Calculated properties

ThSi2-type yttrium disilicide, point defect Ta(Y), Ta doping level: 5.56% by rev-vdW-DF2 => electronic density of states near the Fermi level (within about 0.4 eV) 0.444 states/eV per atom
CaAuIn intermetallic [Pnma, no. 62], at a pressure of 1 GPa by DFT (PBEsol) => electronic density of states near the Fermi level (within about 0.4 eV) 0.446 states/eV per atom
Nb5Si2P [Fmmm] by r²SCAN+SOC => electronic density of states near the Fermi level (within about 0.4 eV) 0.487 states/eV per atom
Ti6HfAl intermetallic [P-3m1, no. 164], (2+2) SL by DFT (PBEsol) => electronic density of states near the Fermi level (within about 0.4 eV) 1.155 states/eV per atom